Calculated properties

BaLu2ZnO5 in Imm2 by HSE -> calculated minimum direct band gap 4.57 eV
K2P3 in Fmmm by HSEsol -> calculated minimum direct band gap 1.22 eV, calculated density 2.03 g/cm3, E_hull (compound itself excluded from the hull) -6 meV per atom
NaCoC₂O₆ in P-3 by HSE -> calculated minimum direct band gap 4.20 eV
Li₂NaBN₂ in P-42₁m by r²SCAN -> calculated minimum direct band gap 3.70 eV
Sr₂GaO₅B in C2 by r2SCAN+U -> calculated minimum direct band gap 2.93 eV
Re₂MoRbAs₃ in P2₁/m by HSE -> calculated minimum direct band gap 0.70 eV
VCrBO₄ in Pnma by r²SCAN -> calculated minimum direct band gap 0.73 eV
MnMgCaN₂ in P2₁/m by HSE -> calculated minimum direct band gap 2.13 eV
GaCs₂H₄I in I-42m by HSE -> calculated minimum direct band gap 5.16 eV
MoCs₄O₅ in I-4 by HSE -> calculated minimum direct band gap 2.99 eV
SnBrF₃ in Cmc2₁ by HSE -> calculated minimum direct band gap 2.24 eV
HgBaO₂ in R-3m by r2SCANh -> calculated minimum direct band gap 3.82 eV, calculated density 6.47 g/cm3
CaSnSiO5 in P-1 by HSE -> calculated minimum direct band gap 5.41 eV
NbFeCsSe₄ in I-4 by r²SCAN -> calculated minimum direct band gap 0.49 eV
MgCa₂N₂ in Cmc2₁ by HSE -> calculated minimum direct band gap 2.54 eV
Li3Ca4C6N3(CN2) in Cm by r²SCAN -> calculated minimum direct band gap 3.11 eV